Computed values

| Compound | Symmetry | System | experimental value | Method | Remark | Calculated band-gap energy [eV] |
|---|---|---|---|---|---|---|
| Sr2Zn6Ga3 | P-62m, hexagonal | (10-10) slab, 6.7 Å thick film | - | r2SCAN+D3(BJ)-ATM | - | 0.00 |
| Ca3ZnMnO6 | R-3c, rhombohedral | - | - | HSE06 | - | 4.29 |
| CBrN | I4mm, tetragonal | 2 GPa | - | r2SCAN+D3(BJ) | - | 4.66 |
| SrBi2S6 | P-31m, trigonal | - | - | r²SCAN | - | 0.23 |
| Fe2AlSi | Fm-3m, cubic | - | - | HSE12s | - | 0.00 |
| Au(HF2)F4 | C2 | - | - | HSE06 | - | 3.55 |
| Te4O9 | R-3, rhombohedral | - | - | GW (G0W0 from r2SCAN) | - | 4.16 |
| HfSnF6 | Fm-3m, cubic | - | - | HSE06 | - | 5.76 |
| MnCu4Zn3 | R-3m, rhombohedral | - | - | r²SCAN | - | 0.00 |
| NaOsF6 | R-3, rhombohedral | - | - | GW (G0W0 from HSE06) | - | 6.36 |
| K4IBrCl2F4 | Amm2, orthorhombic | -4.5% biaxial strain parallel to (001), zero out-of-plane strain | - | HSE06 | - | 3.07 |
| Al7N2P4As | R3m, rhombohedral | - | - | HISS | - | 0.89 |
| RbAgS | P6_3/mmc, hexagonal | - | - | HSE06 | - | 1.43 |
| ordered Cd0.6Zn0.4S0.8Se0.2 | R3m, rhombohedral | - | - | r2SCAN+D3(BJ)-ATM | - | 1.26 |
| Mg4RhPd2Au | R-3m | - | - | HSE06 | - | 0.00 |
| PdPt6Sb | P4/mmm, tetragonal | - | - | r²SCAN | - | 0.00 |
| Rb3KMg2F9 | P-3m1, trigonal | - | - | HSE06 | - | 0.00 |
| Co2Al3 | P-3m1, trigonal | - | - | rMGGAC | - | 0.00 |
| ZrAgGa | F-43m | - | - | LDA | doubtful: the gap is so narrow that the bands may be crossed or inverted | 0.03 |
| Sn2Bi2Te3Se3 | P-1 | 2 + 2 superlattice | - | MS-B86bl | - | 0.00 |
| scheelite-type SrMoO4 | I41/a | - | - | HSE06 | - | 5.23 |
| V2RhC | P6_3/mmc, hexagonal | (11-20) slab, 4.2 Å thick film | - | LDA | - | 0.00 |
| NiAl3 (nickel trialuminide) | C2/m, monoclinic | - | NiAl3 (Pnma): band gap = 0 eV (metallic, no gap) | r2SCAN+rVV10 | - | 0.00 |
| K4NpO2(SO4)2Cl | P2/c, monoclinic | - | - | r²SCAN | - | 1.81 |
| SnO2 (tin dioxide) | P3_221, trigonal | - | SnO2 (phase not stated): band gap = 3.5 eV (before swift heavy ion irradiation) | HSE06 | - | 3.47 |
| Li3GaF6 (lithium hexafluorogallate) | Pna2_1, orthorhombic | - | - | HSE06 | - | 9.31 |
| YNiF6 | P-1, triclinic | - | - | HSE06 | - | 2.99 |
| Ag2CuAl2 | R-3m, rhombohedral | (10-11) slab, 9.9 Å thick film | - | r²SCAN | - | 0.00 |
| Sb2SiTe4 | R-3m, rhombohedral | - | - | r2SCAN+rVV10 | without spin-orbit coupling | 0.21 |
| BiCuTe2 | Pnma, orthorhombic | - | - | HSE06 | - | 0.71 |
| CsRb(O2)Cl | Cm, monoclinic | - | - | r2SCAN+rVV10 | - | 0.77 |
| Ta20B13 | I4/mcm, tetragonal | spin-unpolarized | - | r²SCAN | - | 0.00 |